Formula & Space group & Theory & Result \\
\hline
Au$_2$Ba & Fm$\bar{3}$m & r2SCAN+rVV10 & cell volume V (Z = 4) 415.2 Å³ \\
C$_5$H$_8$S$_3$ & C2/c & rVV10 & cell volume V 739.1 Å³; number of atoms in the cell 64 \\
Cs$_2$As$_2$O$_5$ & P1 & r2SCAN & cell volume V (9 atoms) 185.7 Å³; volume per atom 20.63 Å³ \\
ThPd2Si2 & I4/mmm & r2SCAN & cell volume V (10 atoms) 178.4 Å³ \\
ThSO$_4$F$_2$ & P4/n & r2SCAN & cell volume V (16 atoms) 238.1 Å³ \\
PdAc$_6$I$_{10}$ & P$\bar{1}$ & r2SCAN+rVV10 & cell volume V 777.1 Å³; number of atoms in the cell 17; volume per atom 45.71 Å³ \\
Al$_4$GaP$_5$ & Imm2 & r2SCAN+rVV10 & cell volume V 407.8 Å³; number of formula units Z 2 \\
ZnSmMg & P$\bar{6}$2m & PET-OMat-S (machine-learned potential) & cell volume V (9 atoms) 213.7 Å³ \\